First-principles data

Task: estimate the r2SCAN result for GaIn2Mg4 (#63).
Answer: unscreened Drude plasma energy 5.63 eV, minimum unscreened plasma energy over polarizations 5.27 eV, first (lowest) plasmon energy 11.79 eV, LSPR quality factor −ε′/ε″ (λ = 633 nm) 0.92, solar absorptance α_s (opaque) 22 % and daylight transmittance of a 10 nm film 14 %

Q: What does r2SCAN give for CaMgGe2 (Pnma)?
A: The unscreened Drude plasma energy is 3.11 eV, the minimum unscreened plasma energy over polarizations is 1.94 eV, the first (lowest) plasmon energy is 13.91 eV, the solar absorptance α_s (opaque) is 53 %, the daylight transmittance of a 10 nm film is 27 % and the hyperbolic bandwidth is 0.00 eV.

Task: estimate the r2SCAN+U+rVV10 result for WCdF6 (#12).
Answer: in-plane hole effective mass 10 m0, hole DOS effective mass 5.8 m0, VB effective density of states at 300 K 3.5e+20 cm^-3 and splitting between the top valence band and the next same-spin band 0.25 eV

Task: estimate the r2SCAN result for the WO3(001) surface (#5).
Answer: specific surface energy 0.5 J/m2

Task: estimate the PBEsol result for stannite-type InMn2CuSe4 (#121) (biaxial ε_∥ = -1.5%, (001) plane).
Answer: lowest Γ-point phonon frequency excluding acoustic modes (imaginary reported as negative) 53.09 cm⁻¹

Q: What does r2SCAN+rVV10 give for the ferroelectric orthorhombic ZrO2(100)/SnTe(100) interface?
A: The work of separation is 0.40 J/m2, the closest atomic contact across the interface is 2.29 Å and the interface dipole is 0.23 eV.

Task: estimate the r2SCAN result for a neutral missing Sb atom (v_{Sb}) in Tm5Si2Sb2 (#64) (under antimony-rich conditions).
Answer: energy of formation with atoms fixed at their unrelaxed positions 4.01 eV

Task: estimate the r2SCAN result for Pt2Pd5 (#12).
Answer: net magnetic moment μ 0.4 μ_B/atom

Q: What does r2SCAN+U give for CuMg5O6 (C2/m)?
A: The incompressibility is 167 GPa.

Task: estimate the r2SCAN+rVV10 result for the interface between Ti(0001) and NaF(001) (rock salt structure).
Answer: interfacial separation 2.47 Å

Task: estimate the r2SCAN result for ULiNaSe3 (#12).
Answer: net magnetic moment μ 0.3 μ_B/atom

Q: What does r2SCAN give for PtSe (P42/mmc)?
A: The rms displacement of Pt along c at 298 K is 0.070 Å, the square root of the mean-square displacement (MSD) of Pt along an axis normal to c at 298 K is 0.090 Å, the rms displacement of Se along c at 298 K is 0.068 Å and the square root of the mean-square displacement (MSD) of Se along an axis normal to c at 298 K is 0.085 Å.